r2SCAN meta-GGA gives Ti4SnC2S (space group P-6m2) an absorption cross section per unit volume of a small sphere in water from 400 to 700 nm of 15 μm²/μm³ and an absorption cross section per unit volume of a small sphere in water from 700 to 1350 nm of 5.4 μm²/μm³.